Computed values

| formula | space group | functional | result |
|---|---|---|---|
| Mn6GaAl | Cmmm | PET-OMat-S (machine-learned potential) | volume of the conventional unit cell 198.6 Å³; number of formula units Z 2 |
| BaMgIn3 | I-4m2 | HSE | unit-cell volume 296.0 Å³; number of atoms in the cell 10 |
| La2SbSe | P4/mmm | GGA-PBEsol | cell volume 122.4 Å³; number of atoms in the cell 4; volume per atom 30.60 Å³ |
| Cd2Zn3S3Te2 | R3m | GGA-PBEsol | conventional cell volume (hexagonal axes, 30 atoms) 741.3 Å³; volume per atom 24.71 Å³ |
| Ni6MoSi6 | P6/mmm | GGA-PBEsol | unit-cell volume (13 atoms) 150.0 Å³ |
| Ge3Si | P-4m2 | r²SCAN | unit cell volume 88.20 Å³; number of formula units Z 1; volume per atom 22.05 Å³ |
| LiAlI4 | I-4 | r²SCAN+rVV10 | unit cell volume 459.7 Å³; number of atoms in the cell 12 |
| Cu3TaSe4 | P-43m | r²SCAN | unit cell volume 174.3 Å³; number of atoms in the cell 8 |
| Mg2STe | R3m | MACE-MPA-0 (machine-learned potential) | volume of the conventional unit cell (hexagonal axes, 12 atoms) 344.5 Å³; volume per atom 28.71 Å³ |
| Mg2NiIn | P6_3/mmc | r²SCAN | volume of the unit cell 146.7 Å³; number of atoms in the cell 8 |
| InAl3As4 | P-4m2 | LDA | cell volume 188.3 Å³; number of formula units Z 1; volume per atom 23.54 Å³ |
| Y2CoSnO6 | Pmc2_1 | r²SCAN+U+rVV10 | volume of the unit cell (60 atoms) 793.2 Å³ |
| Zn2InAl2 | I4/mmm | r²SCAN | conventional cell volume (Z = 2) 183.1 Å³; volume per atom 18.31 Å³ |
| TiTaNi2Al4 | Pmm2 | PET-OMat-S (machine-learned potential) | unit-cell volume 116.4 Å³; number of atoms in the cell 8 |
| CoSnIrTe2S | P2_1 | r²SCAN+rVV10 | volume of the conventional unit cell 234.7 Å³; number of formula units Z 2; volume per atom 19.56 Å³ |
| AgCu4 | P4_2/m | GGA-PBEsol | conventional cell volume 249.4 Å³; number of formula units Z 4 |
| Ge2PtSe2Te2 | C2/m | HSE06+D3 | unit-cell volume (Z = 2) 358.9 Å³ |
| HfZrS6 | Pm | HSE06+D3 | unit-cell volume 157.3 Å³; number of formula units Z 1 |
| Ir | Fd-3m | MEAM (force field) | cell volume V 359.7 Å³; number of atoms in the cell 24; volume per atom 14.99 Å³ |
| BiInTe3 | R3m | r²SCAN+D3(BJ) | unit cell volume (hexagonal axes) 497.0 Å³; number of formula units Z 3; volume per atom 33.13 Å³ |
| InAlGa2P4 | Pmm2 | LDA | conventional cell volume (8 atoms) 168.9 Å³ |
| LaMoN3 | P21/m | HSE | conventional cell volume (Z = 2) 167.0 Å³; volume per atom 16.70 Å³ |
| Ga3Al2As5 | Cm | PET-OMAD-S (machine-learned potential) | unit cell volume 456.2 Å³; number of atoms in the cell 20; volume per atom 22.81 Å³ |
| BaHfP2 | R-3m | r²SCAN | volume of the unit cell (hexagonal axes) 295.0 Å³; number of atoms in the cell 12; volume per atom 24.58 Å³ |